Calculated properties

CsErSe2 (R-3m) / MACE-MPA-0 (machine-learned potential) / unit cell volume (hexagonal axes, Z = 3) 392.3 Å³
Nb-Cu compound Nb₄Cu (C2/m) / DFT-PBEsol / unit cell volume 164.6 Å³ / number of atoms in the cell 10 / volume per atom 16.46 Å³
C2H8N2S2Zn2 (Pbca) / r²SCAN+rVV10 / unit cell volume 665.0 Å³ / number of formula units Z 4
La-Mg-Pd-Hg compound LaMgPd₂Hg (F222) / DFT-r2SCAN / unit cell volume (Z = 4) 432.4 Å³
sodium calcium platinum arsenide (NaCaPt₂As₂) (Pmc2₁) / DFT-r2SCAN / unit cell volume 250.7 Å³ / number of formula units Z 2 / volume per atom 20.89 Å³
Zn₂SO (P4̄m2) / DFT-r2SCAN / unit cell volume (Z = 1) 61.11 Å³
rock-salt CaSe (Fm3̄m) / DFT-PBEsol / unit cell volume 202.2 Å³ / number of formula units Z 4 / volume per atom 25.27 Å³
Cu₂AsBr (P3m1) / PET-OMat-S (machine-learned potential) / unit cell volume (4 atoms) 84.12 Å³
In₄BAs₅ (R3m) / GFN1-xTB (tight binding) / unit cell volume (hexagonal axes, 30 atoms) 745.6 Å³
ordered ZnSn₀.₅Si₀.₅As₂ (I4̄) / DFT-r2SCAN / unit cell volume 373.2 Å³ / number of atoms in the cell 16
SnPO₃F (P2₁/c) / r²SCAN+rVV10 / unit cell volume 347.3 Å³ / number of formula units Z 4
Ti-Ni-Sn compound TiNi₆Sn (P4/mmm) / DFT-r2SCAN / unit cell volume 95.68 Å³ / number of formula units Z 1